DFT-r2SCAN gives GaPdSc2 (P4/mmm) a plasma frequency of 4.56 eV, a rms Fermi velocity of 5.57 ×10⁵ m/s, a resistivity times mean free path of 13.7 ×10⁻¹⁶ Ω m², a lowest plasma frequency of 4.39 eV, a highest plasma frequency of 4.87 eV and a resistivity times mean free path along best axis of 12.1 ×10⁻¹⁶ Ω m².

BEEF-vdW gives ZnHg3CdS5 (R3m) a volume of 26 Å³/atom.

DFT-HSE06 predicts that IrYbSr3O6 (R-3c) has a calculated least direct gap of 2.95 eV.

DFT-r2SCAN gives Ga2GeSe4 (Cccm) (remark: has imaginary modes) a most imaginary phonon frequency of -120 cm-1 and a highest phonon frequency of 290 cm-1.

r2SCAN+U predicts that the (0 0 1) facet of VHfO4 (C2/m) (top layer O, then O and HfV) has a moment within spheres of topmost atoms (V) of 0.71 μB.

DFT-r2SCAN gives Pd6Ba2As3 (P-62m) an interband ε2 (3 eV) of 10 and an interband ε2 (5 eV) of 4.8.

r2SCAN with HSE06 band edges gives Ni_V in aluminium vanadate (C2/m) (remark: further charges may be stable) a zero phonon line (hole capture at charge -2) of 2.21 eV, a relaxation energy (hole capture at charge -2) of 0.57 eV, a mean phonon energy (hole capture at charge -2) of 85 meV, a lower bound on the Huang Rhys factor (hole capture at charge -2) of 6.7, a classical barrier to nonradiative capture (hole capture at charge -2) of 1.18 eV and an emission peak if radiative (hole capture at charge -2) of 1.64 eV.

r2SCAN+rVV10 with HSE06 band edges gives Se_Cd in ordered CdTe0.25Se0.75 (R3m) (site 3a at 0 0 0.49, in the growth that favours it most) (remark: further charges may be stable) a formation energy with Fermi level in mid gap of 2.27 eV.

DFT-HSE06 predicts that Ba(OH)2·H2O (Pmc21) has a calculated band gap of 6.2 eV.

DFT-r2SCAN predicts that TlSnGaF6 (P3) has a formation energy of -2.5 eV/atom.

DFT-r2SCAN gives VAgAsO6 (C2/c) (at 300 K) a median free path (heat carriers) of 32 nm, a median speed (heat carriers) of 2.8 km/s and a median lifetime (heat carriers) of 12 ps.

DD-RSH-CAM gives a vanadium-on-lutetium antisite defect in zircon-type lutetium orthovanadate (I41/amd) a transition level above valence band (+2/+1) of 0.42 eV, a transition level below conduction band (+2/+1) of 5.57 eV, a transition level above valence band (+1/0) of 2.17 eV, a transition level below conduction band (+1/0) of 3.82 eV, a transition level above valence band (0/-1) of 4.88 eV and a transition level below conduction band (0/-1) of 1.11 eV.

HSE06+D3 predicts that Sb2Se2Te (R-3m) (+1% uniaxial strain along [11-20]) has a calculated band gap of 0.8 eV.

DFT-r2SCAN predicts that PuCe3Ca4N8 (R-3m) has a formation energy of -1.5 eV/atom.

DFT-r2SCAN gives AuRhBa2 (P21/m) a mean Bader charge (Ba) of 1.15 e, a mean Bader charge (Rh) of -1.21 e and a mean Bader charge (Au) of -1.08 e.

DFT (LDA) predicts that SnIn2Cl2Br2 (C2/m) has an electron effective mass of 0.43 m_e.

DFT-r2SCAN predicts that AlAgCuZr (F-43m) has a plasma frequency of 5.30 eV, a rms Fermi velocity of 7.52 ×10⁵ m/s and a resistivity times mean free path of 13.2 ×10⁻¹⁶ Ω m².

r2SCAN+rVV10 with HSE06 band edges predicts that Ni(111) on a MgWO4(010) substrate has an electron barrier of 0.78 eV.

DFT-r2SCAN gives Pt3Ni5 (P3m1) a calculated band gap of 0.0 eV.

BLYP gives ordered Al0.5In0.5Pt (Pmm2) a formation energy of -0.8 eV/atom.

DFT-r2SCAN predicts that Co6Pa2B (Fm-3m) has a density of 12.16 g/cm³, an energy above competing phases of 15 meV/atom, a cohesive energy of 5.52 eV/atom and a states at Fermi level of 0.56 per eV per atom.

r2SCAN+rVV10 gives CdHg2Te2S (Imm2) a volume of 31 Å³/atom.

DFT-r2SCAN gives ThBaRb2O4 (P2/m) a quadrupole coupling size (Th) of 4066 MHz and a highest NQR line (Th) of 1209 MHz.

r2SCAN+rVV10 shifted to the HSE06 gap gives PdFr2Cl5 (P4/mmm) a refractive index at long wavelengths of 2.88, an electronic permittivity of 8.28, a birefringence at long wavelengths of 2.367, a birefringence at 589 nm of 1.393, an onset of direct absorption at 1 per μm of 1.60 eV and a calculated onset above band gap of 0.02 eV.